{"formula": "orthorhombic BaCaHgSb2", "sg": "Cmc21", "xc": "r2SCAN+SOC", "mean atomic volume [Å³/atom]": 33.1}
{"formula": "rock-salt magnesium monoxide", "case": "B_{Mg}-V_{O} pair", "xc": "r2SCAN", "remark": "B_Mg–v_O can rearrange into a lower defect", "pair binding energy (B_{Mg}⁺ + V_{O}²⁺ → (B_{Mg}–V_{O})³⁺, positive means attraction) [eV]": 0.46, "pair binding energy (B_{Mg}⁺ + V_{O}⁺ → (B_{Mg}–V_{O})²⁺, positive means attraction) [eV]": 0.30, "pair binding energy (B_{Mg}⁺ + V_{O}⁰ → (B_{Mg}–V_{O})⁺, positive means attraction) [eV]": 0.42, "pair binding energy (B_{Mg}⁰ + V_{O}⁰ → (B_{Mg}–V_{O})⁰, positive means attraction) [eV]": 0.74, "pair binding energy (B_{Mg}⁻ + V_{O}⁰ → (B_{Mg}–V_{O})⁻, positive means attraction) [eV]": 1.29}